DFT results

optB86b-vdW gives AgAl5 (C2/m) a density of states N(E) averaged over approximately E_F ± 0.2 eV of 0.385 states/eV per atom.